{"formula": "Th2GeSi3", "sg": "Imm2", "xc": "HSE06", "cell volume [Å³]": 252.5, "number of atoms in the cell": 12}
{"formula": "MoCr2", "sg": "Cmcm", "xc": "r²SCAN", "cell volume [Å³]": 163.3, "number of atoms in the cell": 12}
{"formula": "HfSnS2Se2", "sg": "P2/m", "xc": "PET-OMat-S+D3(BJ) (machine-learned potential)", "cell volume (6 atoms) [Å³]": 142.4}
{"formula": "MnSe (manganese monoselenide)", "sg": "R-3m", "xc": "SevenNet-0 (machine-learned potential)", "cell volume (hexagonal axes) [Å³]": 120.2, "number of formula units Z": 3}